First-principles data

Within r2SCAN+rVV10, a-(La₂O₃)₀.₃₉₉(HfO₂)₀.₆₀₁ (remark: a learned potential made the glass) is found to have a vibrational entropy at 300 K of 2.87 k_B per atom and a zero-point energy of 56.7 meV/atom.
Within DFT (r2SCAN), Y2Cu3Ga in Imm2 is found to have an energy above hull of 67 meV/atom, a cohesive energy of 4.14 eV/atom, a states at Fermi level of 0.73 per eV per atom, an unenhanced Sommerfeld coefficient of 10.38 mJ/(mol K²) and a density of 6.31 g/cm³.
Within DFT (r2SCAN), TiPdSi in P2₁/m, no. 11 is found to have an energy above hull of 10 meV/atom, a cohesive energy of 5.34 eV/atom, a states at Fermi level of 0.37 per eV per atom, an unenhanced Sommerfeld coefficient of 2.64 mJ/(mol K²) and a density of 6.85 g/cm³.
Within r2SCAN+rVV10, Ba₂RhGe in R3m, no. 160 is found to have an energy above hull of 51 meV/atom, a cohesive energy of 4.13 eV/atom, a states at Fermi level of 1.00 per eV per atom, an unenhanced Sommerfeld coefficient of 9.40 mJ/(mol K²) and a density of 5.17 g/cm³.
FeIr₆Ga₅ in Immm, no. 71 was studied in DFT (r2SCAN), where its energy above hull equals 7 meV/atom, its cohesive energy equals 5.54 eV/atom, its states at Fermi level equals 0.38 per eV per atom, its unenhanced Sommerfeld coefficient equals 10.7 mJ/(mol K²), its density equals 15.65 g/cm³ and its formation energy with spin-orbit coupling equals -0.380 eV/atom.
SrSnTe₂ in R-3m, no. 166 was studied in r2SCAN+rVV10, where its vibrational entropy (50 K) equals 40.0 J/(mol K), its vibrational entropy (100 K) equals 92.8 J/(mol K), its vibrational entropy (200 K) equals 156.8 J/(mol K), its vibrational entropy (298 K) equals 195.6 J/(mol K), its vibrational entropy (600 K) equals 264.8 J/(mol K) and its vibrational entropy (1000 K) equals 315.6 J/(mol K).
ScNiSi in Pnma, no. 62 was studied in DFT (r2SCAN), where its energy above hull equals 0.0 meV/atom, its cohesive energy equals 5.36 eV/atom, its states at Fermi level equals 0.43 per eV per atom, its unenhanced Sommerfeld coefficient equals 3.06 mJ/(mol K²) and its density equals 4.95 g/cm³.
K₂Zn₄Mn₂Si₄O₁₅ in Imm2, no. 44 was studied in r2SCAN+U, where its isochoric heat capacity (50 K) equals 94 J/(mol K), its isochoric heat capacity (100 K) equals 227 J/(mol K), its isochoric heat capacity (200 K) equals 392 J/(mol K), its isochoric heat capacity (298 K) equals 486 J/(mol K), its isochoric heat capacity (600 K) equals 605 J/(mol K) and its isochoric heat capacity (1000 K) equals 645 J/(mol K).
Within DFT (r2SCAN), Sr₅InGe₂ in I4/mcm, no. 140 is found to have an energy above hull of 18 meV/atom, a cohesive energy of 3.00 eV/atom, a states at Fermi level of 0.29 per eV per atom, an unenhanced Sommerfeld coefficient of 5.52 mJ/(mol K²) and a density of 4.10 g/cm³.
BaInSn in P63/mmc was studied in DFT (r2SCAN), where its energy above hull equals 0.0 meV/atom, its cohesive energy equals 3.27 eV/atom, its states at Fermi level equals 0.21 per eV per atom, its unenhanced Sommerfeld coefficient equals 1.53 mJ/(mol K²), its density equals 5.87 g/cm³ and its formation energy with spin-orbit coupling equals -0.706 eV/atom.
Within r2SCAN+rVV10, AgBiAuSe₃ in P2₁/m, no. 11 is found to have an energy above hull of 85 meV/atom, a cohesive energy of 3.10 eV/atom, a states at Fermi level of 0.48 per eV per atom, an unenhanced Sommerfeld coefficient of 6.84 mJ/(mol K²), a density of 8.53 g/cm³ and a formation energy with spin-orbit coupling of -0.128 eV/atom.
Y₃NiGa₃Sn₂ in P-62m, no. 189 was studied in DFT (r2SCAN), where its energy above hull equals 75 meV/atom, its cohesive energy equals 4.23 eV/atom, its states at Fermi level equals 0.53 per eV per atom, its unenhanced Sommerfeld coefficient equals 11.16 mJ/(mol K²), its density equals 6.60 g/cm³ and its formation energy with spin-orbit coupling equals -0.666 eV/atom.
BaLaRu₂O₆ in P4/mmm, no. 123 was studied in PBEsol+DMFT, where its electronic heat capacity coefficient γ equals 45.00 mJ/(mol K²).
Ga4Sb3As in P-43m was studied in r2SCAN+rVV10, where its volume at 300 K equals 27.10 Å³/atom, its density at 300 K equals 5.51 g/cm³, its static bulk modulus equals 59 GPa, its bulk modulus at 0 K equals 58 GPa, its bulk modulus at 300 K equals 58 GPa and its heat capacity at constant pressure at 300 K equals 190.4 J/(mol K).
Na3MnPu3S8 in R-3m was studied in DFT (r2SCAN), where its energy above hull equals 34 meV/atom, its cohesive energy equals 4.33 eV/atom, its states at Fermi level equals 0.60 per eV per atom, its unenhanced Sommerfeld coefficient equals 21.0 mJ/(mol K²), its density equals 5.16 g/cm³ and its formation energy with spin-orbit coupling equals -1.680 eV/atom.
PdPtIn in P2₁/m, no. 11 was studied in DFT (r2SCAN), where its energy above hull equals 88 meV/atom, its cohesive energy equals 4.52 eV/atom, its states at Fermi level equals 0.40 per eV per atom, its unenhanced Sommerfeld coefficient equals 2.82 mJ/(mol K²), its density equals 13.85 g/cm³ and its formation energy with spin-orbit coupling equals -0.437 eV/atom.